CoFe6Ge in R-3m, transition: Curie | r2SCAN linear response, Monte Carlo | Curie temperature from linear response 1712 K